formula	space group	method	result
BaVO2(SeO3)F	Pbca	r2SCAN shifted to the HSE06 gap	direct absorption onset at α = 1 μm⁻¹ 4.60 eV; theoretical absorption onset energy minus bandgap 0.03 eV; direct absorption onset at α = 10 μm⁻¹ 4.72 eV; 589 nm absorption coefficient due to k-conserving transitions 0.00 per μm; ideal solar conversion efficiency of a 0.5 micron thick PV cell without phonon-assisted absorption 0.0 %
Na₂Ag₂TiS₄	I-42m	DFT-HSE06	theoretical smallest direct gap 2.84 eV; theoretical band gap with SOC 2.71 eV